Calculated properties

r²SCAN+rVV10 run on zinc-blende SeZn [F-43m] finished: magnetic moment per formula unit = 0.00 μB
r2SCAN run on Co3Ge3Ti2W [Amm2] (remark: another spin order may be lower) finished: magnetic moment per formula unit = 1.65 μB
r2SCAN run on InMnSn [P4/mbm] (remark: another spin order may be lower) finished: magnetic moment per formula unit = 2.70 μB
r²SCAN+rVV10 run on In2NdRh [Cmcm] (remark: 4f moments left out) finished: magnetic moment per formula unit = 0.00 μB
HSE06 run on LiRbTe [P63/mmc] finished: magnetic moment per formula unit = 0.00 μB
r2SCAN run on CoCuHf2Sn2 [P-42c] finished: magnetic moment per formula unit = 0.00 μB
WC run on Al2TaCo3 [Cm] (remark: another spin order may be lower) finished: magnetic moment per formula unit = 0.52 μB
r²SCAN+rVV10 run on Sr2CuO2Cl2 [I4/mmm] (remark: in its own antiferromagnetic order) finished: magnetic moment per formula unit = 0.00 μB
rVV10 run on V5CrFe4 [P4/mmm] (remark: doubtful) finished: magnetic moment per formula unit = 2.31 μB
r²SCAN+U run on F3V [Pnma] finished: magnetic moment per formula unit = 2.0 μB
r2SCAN run on Lu2O2Te [Pnma] finished: magnetic moment per formula unit = 0.00 μB
LDA run on Co11Si5 [Pm-3m] (remark: another spin order may be lower) finished: magnetic moment per formula unit = 10.16 μB
r2SCAN run on α-Na2O3Pt [C2/c] finished: magnetic moment per formula unit = 0.00 μB
WC run on CoCu2Pt [Pmmm] (remark: another spin order may be lower) finished: magnetic moment per formula unit = 2.04 μB
MS-PBEl run on Al3FeNi4 [Cmmm] (remark: not the ground state) finished: magnetic moment per formula unit = 3.12 μB
r2SCAN run on Zr2BS [R-3m] finished: magnetic moment per formula unit = 0.00 μB
r2SCAN run on Al2CdZr [P4/mmm] finished: magnetic moment per formula unit = 0.00 μB
r2SCAN run on Fe2Ir [I4/mmm] finished: magnetic moment per formula unit = 6.94 μB
r²SCAN+rVV10 run on Ba4CaOSiTe2 [I4/mcm] finished: magnetic moment per formula unit = 0.00 μB
r2SCAN run on Sr2PdCuH6 [Fm-3m] finished: magnetic moment per formula unit = 0.00 μB
r²SCAN+U run on Ge12Ni7O32Sr [Cm] (remark: the magnetic order is undecided) finished: magnetic moment per formula unit = 2.00 μB
optB86b-vdW run on BiS2Tl [P63/mmc] finished: magnetic moment per formula unit = 0.00 μB
r²SCAN+rVV10 run on MgZr3N4 [I4/mmm] finished: magnetic moment per formula unit = 0.00 μB
r²SCAN+rVV10 run on Al31Bi16FeP16 [C2] finished: magnetic moment per formula unit = 0.00 μB
BEEF-vdW run on CoCuO6Y2 [R-3] finished: magnetic moment per formula unit = 2.0 μB
LDA run on FeO3Y [R-3c] (remark: other calculations of this phase find no net moment) finished: magnetic moment per formula unit = 0.99 μB
r²SCAN+rVV10 run on As3Cs3Na2Sn [P-62m] finished: magnetic moment per formula unit = 0.00 μB
PW91 run on AuCrS2 [R3m] (remark: other calculations of this phase find no net moment) finished: magnetic moment per formula unit = 3.0 μB
r2SCAN run on GeIr2O6 [Pnnm] finished: magnetic moment per formula unit = 0.00 μB
r²SCAN+rVV10 run on As3Cl3Mn2P2 [P31m] (remark: another spin order may be lower) finished: magnetic moment per formula unit = 8.92 μB
r2SCAN run on KLaO6Ti2 [P4/mmm] finished: magnetic moment per formula unit = 0.00 μB
r2SCAN run on CuBSeS [Cc] finished: magnetic moment per formula unit = 0.00 μB